Calculated properties

r²SCAN gives CoPt3 (P-6m2) a bulk modulus of 249 GPa.
HSE12 predicts that Al₂Co₃Zn (No. 123) has a bulk modulus of 194 GPa.
r²SCAN+rVV10 predicts that PdS₄Sn (No. 12) has a bulk modulus of 45 GPa.
r²SCAN predicts that Cu₃ScY (No. 63) has a bulk modulus of 88 GPa.
r²SCAN gives ScMgNi2 (Fm-3m) a bulk modulus of 108 GPa.
r²SCAN predicts that Hf₅Sc₅Si₆ (No. 38) has a bulk modulus of 121 GPa.
r²SCAN predicts that BeEuO₅Sm₂ (No. 14) has a bulk modulus of 154 GPa.
PBEsol gives BiRbSTe (No. 160) a bulk modulus of 33 GPa.
r²SCAN predicts that B2 CdY has a bulk modulus of 62 GPa.
r²SCAN+D4 gives O₁₈S₆ (No. 148) a bulk modulus of 13 GPa.
r²SCAN predicts that Zr2Mn4P3 (P-62m) has a bulk modulus of 150 GPa.
r²SCAN predicts that CoGe₂IrY (No. 119) has a bulk modulus of 137 GPa.